Within r2SCAN+D3(BJ), triclinic C8H6BrN3O2 (space group P-1) is found to have a volume of the conventional unit cell (Z = 2) of 427.5 Å³ and a volume per atom of 10.69 Å³.